tetragonal CuZn2GaTe4 (space group I-42m, tetragonal) / Boltzmann equation in r2SCAN / wave-like tunneling fraction of the lattice thermal conductivity at 300 K from the Boltzmann transport equation with r2SCAN 1.07 % / lattice thermal conductivity anisotropy ratio κ_max/κ_min at 300 K (BTE, r2SCAN) 1.01 / lowest principal lattice thermal conductivity at 300 K from the phonon Boltzmann equation with r2SCAN force constants 12.13 W m-1 K-1 / average relative linewidth ⟨Γ/ω⟩ at 300 K from the r2SCAN phonon Boltzmann equation 1.00 % / average lattice thermal conductivity at 300 K (r2SCAN) 12.2 W m-1 K-1